Formula; Symmetry; Theory; Result
InGa3Se6; P3_2; r²SCAN+rVV10; magnetic moment per atom 0.00 μ_B/atom
ScHf4; I4/m; rev-vdW-DF2; electronic density of states near the Fermi level (within about 0.4 eV) 1.420 states/eV per atom